Computed values

r²SCAN+rVV10 predicts that W(110)/LiTaO$_3$(11$\bar{2}$0) (lithium niobate structure) (remark: this method failed a lab check: a work of adhesion's change between two substrates) has a contact angle of 117 °.